Crystal  Space group  System  Method  Deformation potential constant E<sub>1</sub> for electrons [eV]
β-gallium(II) sulfide  -  -  strained cells' levels (r2SCAN, without spin-orbit coupling)  2.7
In2AsP  P-4m2  -  strained cells' levels (r2SCAN, without spin-orbit coupling)  6.5
Ag<sub>2</sub>CaGeS<sub>4</sub>  P-42m, no. 111  -  strained cells' levels (r2SCAN, without spin-orbit coupling)  3.0
indium monosulfide (InS)  Pnnm, no. 58  temperature: 600, bands: hse06, carriers: electrons, doping: 19  strained cells' levels (r2SCAN, without spin-orbit coupling)  3.0